compound & space group & system & functional & cubic forces at classical thermal displacements percent of harmonic & four phonon percent of heat carrying phonons scattering & tunnelling percent of conductivity \\
\hline
rhombohedral ordered MgTe₀.₇₅Se₀.₂₅ & R3m & evaluated at temperature T = 300 K & r2SCAN+rVV10 & 23 & 17 & 1 \\